Within HSE06, Co2NiZnN in #123 is found to have a cell volume V of 54.32 Å³ and a number of formula units Z of 1.